First-principles data

AlTa2O6 (P42/mnm), (100) surface, ending in O over 2 O by r2SCAN meta-GGA -> mean of the two principal surface stresses (tension positive) 1.0 N/m
Mg2PtZn3 (R-3m), (10-11) surface, ending in half a plane of Zn over Mg by r2SCAN meta-GGA -> mean of the two principal surface stresses (tension positive) 0.7 N/m
La3InTe6 (lanthanum indium telluride) (Cmc21), (110) surface, top layer Te, then LaTe by r2SCAN+rVV10 -> mean of the two principal surface stresses (tension positive) 0.3 N/m
B19 Mg0.5Cd0.5, (001) surface, top layer Mg, then Cd by r2SCAN meta-GGA -> mean of the two principal surface stresses (tension positive) 0.6 N/m